r²SCAN gives cubic CuTa4S8 (space group F-43m, #216) an energy above hull of 56 meV/atom, a cohesive energy of 5.66 eV/atom, a states at Fermi level of 0.51 per eV per atom, an unenhanced Sommerfeld coefficient of 15.6 mJ/(mol K²), a density of 7.11 g/cm³ and a formation energy with spin-orbit coupling of -1.087 eV/atom.
r²SCAN+U predicts that trigonal Rb3Ag2CrF9 (space group P-3m1, #164) has an energy above hull of 17 meV/atom, a states at Fermi level of 0.19 per eV per atom, an unenhanced Sommerfeld coefficient of 6.8 mJ/(mol K²) and a density of 4.77 g/cm³.
r²SCAN+rVV10 predicts that Sr2HgBiAs (space group P21/m) has an energy above hull of 39 meV/atom, a cohesive energy of 2.97 eV/atom, a states at Fermi level of 0.005 per eV per atom, an unenhanced Sommerfeld coefficient of 0.060 mJ/(mol K²), a density of 6.59 g/cm³ and a formation energy with spin-orbit coupling of -0.934 eV/atom.
PET-MAD, harmonic, at constant volume, on a structure that the potential relaxed and DFT didn't predicts that SrAl3B (space group P4mm) has a harmonic heat capacity at 298 K by a learned potential of 104.0 J/(mol K).
r²SCAN gives tetragonal MoFePt2 (space group I4/mmm, #139) an energy above hull of 79 meV/atom, a cohesive energy of 5.68 eV/atom, a states at Fermi level of 0.56 per eV per atom, an unenhanced Sommerfeld coefficient of 5.28 mJ/(mol K²), a density of 15.49 g/cm³ and a formation energy with spin-orbit coupling of -0.257 eV/atom.
PBEsol+DMFT predicts that HfRhP (space group Pnma) has an electronic heat capacity coefficient γ of 0.477 mJ/(mol K²).
r²SCAN, harmonic predicts that tetragonal Cu2Se (space group P4_32_12, #96) has a ratio of the lowest phonon gap's upper edge to its lower (1 if there is no gap) by r2SCAN of 1.07, a zero-point energy by r2SCAN of 24.8 meV per atom and a vibrational entropy at 298 K by r2SCAN of 118.2 J/(mol K). Experimentally, Cu2Se (tetragonal) has a standard entropy of 129.7 J/(mol K) (298 K).
r²SCAN+rVV10 gives orthorhombic SrCaBi3 (space group Pnna, #52) an energy above hull of 2 meV/atom, a cohesive energy of 3.17 eV/atom, a states at Fermi level of 0.25 per eV per atom, an unenhanced Sommerfeld coefficient of 3.00 mJ/(mol K²), a density of 7.55 g/cm³ and a formation energy with spin-orbit coupling of -0.795 eV/atom.
PBEsol+DMFT gives tetragonal CoAl4 (space group I4/m, #87) an electronic heat capacity coefficient γ of 6.865 mJ/(mol K²).
r²SCAN gives tetragonal Sc8Hf (space group I4/mmm, #139) an energy above hull of 87 meV/atom, a cohesive energy of 4.20 eV/atom, a states at Fermi level of 1.30 per eV per atom, an unenhanced Sommerfeld coefficient of 27.63 mJ/(mol K²), a density of 4.01 g/cm³ and a formation energy with spin-orbit coupling of 0.085 eV/atom.
r²SCAN gives rhombohedral Ba6Rh2PdAg (space group R3, #146) an energy above hull of 71 meV/atom, a cohesive energy of 3.24 eV/atom, a states at Fermi level of 0.68 per eV per atom, an unenhanced Sommerfeld coefficient of 16.1 mJ/(mol K²) and a density of 5.23 g/cm³.
PBEsol+DMFT predicts that trigonal NiAuSnSb (space group P3m1, #156) has an electronic heat capacity coefficient γ of 4.300 mJ/(mol K²).
PBEsol+DMFT gives the (110) surface of Ru2Ir3Zn (space group P4/mmm) (3.8 Å film) an electronic heat capacity coefficient γ of 30.168 mJ/(mol K²).
r²SCAN predicts that trigonal SrYIrO6 (space group P-31c, #163) has an energy above hull of 116 meV/atom, a cohesive energy of 5.41 eV/atom, a states at Fermi level of 0.50 per eV per atom, an unenhanced Sommerfeld coefficient of 10.71 mJ/(mol K²), a density of 5.69 g/cm³ and a formation energy with spin-orbit coupling of -2.078 eV/atom.
r²SCAN+rVV10 predicts that amorphous Sn65Zn22W13 oxide (remark: a learned potential made the glass) has a vibrational entropy at 300 K of 2.45 k_B per atom and a zero-point energy of 68.5 meV/atom.
PBEsol+DMFT predicts that orthorhombic TaRhCoPt (space group Pmmm, #47) ([001] axis strained uniaxially by +0.5%) has an electronic heat capacity coefficient γ of 13.024 mJ/(mol K²).
r²SCAN gives Y6Ge2PSe3 (space group C2/m) an energy above hull of 1 meV/atom, a cohesive energy of 5.40 eV/atom, a states at Fermi level of 0.18 per eV per atom, an unenhanced Sommerfeld coefficient of 4.9 mJ/(mol K²) and a density of 5.34 g/cm³.
PBEsol gives orthorhombic In3P2As (space group Imm2, #44) a lowest optical phonon at the zone centre (negative if imaginary) of 54.88 cm⁻¹, a mean linear thermal expansion coefficient at 300 K of 4.690 10⁻⁶/K, a mean Grüneisen parameter at 300 K of 0.608, a heat capacity at constant pressure at 300 K of 138.48 J/(mol K) and an entropy at 298.15 K of 207.72 J/(mol K).
r²SCAN predicts that tetragonal Ti3NiZn2 (space group P4/mmm, #123) has an energy above hull of 40 meV/atom, a cohesive energy of 3.88 eV/atom, a states at Fermi level of 0.43 per eV per atom, an unenhanced Sommerfeld coefficient of 6.12 mJ/(mol K²) and a density of 6.23 g/cm³.
r²SCAN gives tetragonal TaVO5 (space group P4/n, #85) an isochoric heat capacity (50 K) of 21.7 J/(mol K), an isochoric heat capacity (100 K) of 55.3 J/(mol K), an isochoric heat capacity (200 K) of 102.2 J/(mol K), an isochoric heat capacity (298 K) of 127.4 J/(mol K), an isochoric heat capacity (600 K) of 158.2 J/(mol K) and an isochoric heat capacity (1000 K) of 168.0 J/(mol K).
r²SCAN gives Sr2MgNi2 (space group Immm) an energy above hull of 141 meV/atom, a cohesive energy of 2.88 eV/atom, a states at Fermi level of 0.53 per eV per atom, an unenhanced Sommerfeld coefficient of 6.30 mJ/(mol K²) and a density of 4.37 g/cm³.
PBEsol+DMFT gives rhombohedral VTe2 (space group R3m, #160) (at 1.5 GPa) an electronic heat capacity coefficient γ of 16.905 mJ/(mol K²).
r²SCAN gives ZrCo2Pd (space group P4/mmm) an energy above hull of 165 meV/atom, a cohesive energy of 5.07 eV/atom, a states at Fermi level of 0.52 per eV per atom, an unenhanced Sommerfeld coefficient of 4.92 mJ/(mol K²) and a density of 9.22 g/cm³.
r²SCAN gives tetragonal Y2Pt3ZnSn4 (space group P-4m2, #115) an energy above hull of 115 meV/atom, a cohesive energy of 4.73 eV/atom, a states at Fermi level of 0.38 per eV per atom, an unenhanced Sommerfeld coefficient of 9.0 mJ/(mol K²), a density of 10.04 g/cm³ and a formation energy with spin-orbit coupling of -0.731 eV/atom.
r²SCAN predicts that hexagonal HfSn2 (space group P6_222, #180) has an energy above hull of 0.0 meV/atom, a cohesive energy of 4.56 eV/atom, a states at Fermi level of 0.38 per eV per atom, an unenhanced Sommerfeld coefficient of 2.70 mJ/(mol K²), a density of 10.34 g/cm³ and a formation energy with spin-orbit coupling of -0.262 eV/atom.
r²SCAN predicts that Hf2V2GeSi (space group P4mm) has an energy above hull of 0.0 meV/atom, a cohesive energy of 5.84 eV/atom, a states at Fermi level of 0.37 per eV per atom, an unenhanced Sommerfeld coefficient of 5.28 mJ/(mol K²), a density of 9.61 g/cm³ and a formation energy with spin-orbit coupling of -0.742 eV/atom.
r²SCAN predicts that rhombohedral MgSc2SnO6 (space group R3, #146) has a vibrational entropy (50 K) of 5 J/(mol K), a vibrational entropy (100 K) of 28 J/(mol K), a vibrational entropy (200 K) of 98 J/(mol K), a vibrational entropy (298 K) of 164 J/(mol K), a vibrational entropy (600 K) of 314 J/(mol K) and a vibrational entropy (1000 K) of 435 J/(mol K).
r²SCAN gives cubic Ti3InO (space group Pm-3m, #221) an energy above hull of 52 meV/atom, a cohesive energy of 5.10 eV/atom, a states at Fermi level of 0.64 per eV per atom, an unenhanced Sommerfeld coefficient of 7.50 mJ/(mol K²) and a density of 6.14 g/cm³.
r²SCAN, harmonic gives cubic Nb3Zn3N (space group Fd-3m, #227) a ratio of the lowest phonon gap's upper edge to its lower (1 if there is no gap) by r2SCAN of 1.99, a zero-point energy by r2SCAN of 41.9 meV per atom and a vibrational entropy at 298 K by r2SCAN of 198.1 J/(mol K).
r²SCAN+rVV10 predicts that K4HgP2 (space group R-3m) has a vibrational entropy (50 K) of 52.5 J/(mol K), a vibrational entropy (100 K) of 128.8 J/(mol K), a vibrational entropy (200 K) of 231.7 J/(mol K), a vibrational entropy (298 K) of 297.5 J/(mol K), a vibrational entropy (600 K) of 416.5 J/(mol K) and a vibrational entropy (1000 K) of 505.4 J/(mol K).
r²SCAN predicts that cubic ZrNiRuAl (space group F-43m, #216) has an energy above hull of 71 meV/atom, a cohesive energy of 5.70 eV/atom, a states at Fermi level of 0.56 per eV per atom, an unenhanced Sommerfeld coefficient of 5.24 mJ/(mol K²) and a density of 7.77 g/cm³.
r²SCAN predicts that InNbO4 (space group C2/m) has an isochoric heat capacity (50 K) of 17.4 J/(mol K), an isochoric heat capacity (100 K) of 49.8 J/(mol K), an isochoric heat capacity (200 K) of 92.4 J/(mol K), an isochoric heat capacity (298 K) of 114.0 J/(mol K), an isochoric heat capacity (600 K) of 138.0 J/(mol K) and an isochoric heat capacity (1000 K) of 145.2 J/(mol K).